## tetragonal ScSbS (space group P4/nmm, no. 129)
SOGGA results
conventional cell volume (6 atoms): 128.3 Å³

## rhombohedral Be-Mn-Au-Hg compound Be₃MnAu₃Hg (space group R3, no. 146)
PBEsol results
conventional cell volume (hexagonal axes): 335.6 Å³
number of formula units Z: 3

## GdSnI8O23F (space group P1)
r2SCAN results
conventional cell volume: 569.2 Å³
number of atoms in the cell: 34

## tetragonal Cu₃In₂Sb₄ (copper indium antimonide) (space group P4/mmm, no. 123)
r2SCAN+rVV10 results
conventional cell volume (Z = 1): 199.5 Å³

## Ca3NBi (space group P63/mmc)
r2SCAN50 results
conventional cell volume: 247.7 Å³
number of formula units Z: 2
volume per atom: 24.77 Å³

## CaHfBi2 (space group C2/m)
PBEsol results
conventional cell volume (Z = 2): 229.8 Å³

## HgHfV2O8 (space group P-1)
r2SCAN+U results
conventional cell volume: 271.0 Å³
number of atoms in the cell: 24

## monoclinic CoV₂S₆ (cobalt vanadium sulfide) (space group C2/m, no. 12)
rVV10 results
conventional cell volume (Z = 2): 321.1 Å³

## MnFeCo3NiPd2 (space group C2/m)
MACE-MPA-0 (machine-learned potential) results
conventional cell volume: 202.3 Å³
number of formula units Z: 2

## trigonal Au₃NbTe₄ (gold niobium telluride) (space group P3̄m1, no. 164)
r2SCAN+rVV10 results
conventional cell volume (Z = 1): 196.3 Å³
volume per atom: 24.54 Å³

## monoclinic InNb(PO₄)₂ (space group C2/m, no. 12)
r2SCAN results
conventional cell volume: 377.3 Å³
number of atoms in the cell: 24
volume per atom: 15.72 Å³

## orthorhombic Ta-W compound TaW (space group Cmm2, no. 35)
EAM (force field) results
conventional cell volume: 201.6 Å³
number of atoms in the cell: 12

## cubic Fe-Mn-Ga compound Fe₂MnGa (space group Fm3̄m, no. 225)
HSE06+D3 results
conventional cell volume: 213.3 Å³
number of atoms in the cell: 16

## triclinic Bi₂In₂S₅O (space group P1, no. 1)
PBEsol results
conventional cell volume (10 atoms): 229.0 Å³

## trigonal Ti₉Cd₃CN₂ (space group P3̄m1, no. 164)
r2SCAN results
conventional cell volume (Z = 1): 219.9 Å³
volume per atom: 14.66 Å³

## Dy2Ni2Al (space group Immm)
r2SCAN results
conventional cell volume (Z = 2): 183.9 Å³
volume per atom: 18.39 Å³

## cubic Pt₃O₄ (platinum oxide) (space group Pm3̄n, no. 223)
r2SCAN+rVV10 results
conventional cell volume: 173.6 Å³
number of formula units Z: 2
volume per atom: 12.40 Å³

## Ag3SbO4 (space group P-43n)
r2SCAN results
conventional cell volume (Z = 2): 246.6 Å³

## inverse Heusler Ti₂CoSi
r2SCAN results
conventional cell volume: 214.6 Å³
number of atoms in the cell: 16

## trigonal HfZr₂O₃ (hafnium zirconium oxide) (space group P3̄1m, no. 162)
r2SCAN results
conventional cell volume (12 atoms): 151.3 Å³

## wurtzite BP (space group P6₃mc, no. 186)
GFN1-xTB (tight binding) results
conventional cell volume: 47.93 Å³
number of formula units Z: 2
volume per atom: 11.98 Å³

## orthorhombic Na₅AuO₃ (sodium gold oxide) (space group Cccm, no. 66)
r2SCAN results
conventional cell volume (36 atoms): 514.8 Å³

## cubic RbCaF₃ (rubidium calcium fluoride) (space group Pm3̄m, no. 221)
r2SCAN0 results
conventional cell volume: 87.20 Å³
number of atoms in the cell: 5

## hexagonal AgMnF₃ (silver manganese fluoride) (space group P6₃/mmc, no. 194)
r2SCAN+U results
conventional cell volume: 152.6 Å³
number of formula units Z: 2